Calculated properties

WNiO4 (P2/c) (+1.5% biaxial strain in the (001) plane, other dimensions held) was studied in r2SCAN, where its electron effective mass equals 1.09 electron masses.
Within r2SCAN, AlAs (-0.5% uniaxial strain along [001]) (remark: doubtful: the result may have an error that comes from the set-up or the analysis) is found to have an electron effective mass of 0.33 electron masses. In the lab, unstrained AlAs (F-43m) shows an electron mass of 0.71 m_e (low temperature).
Within GLLB-SC, ordered CdS0.5Se0.5 (P-4m2) (+2% uniaxial strain along [001], other dimensions held) is found to have an electron effective mass of 0.13 electron masses.
Within PBEsol, chalcopyrite-type LiPN2 is found to have an electron effective mass of 0.44 electron masses.